Simulation summary

spinel nickel germanate by r²SCAN+U → largest spin moment within a sphere 1.70 μB, best other order less best altermagnet -12 meV per magnetic atom; vs experimental value: ordered moment = 2.2 μB (cubic, for Ni, 4.2 K)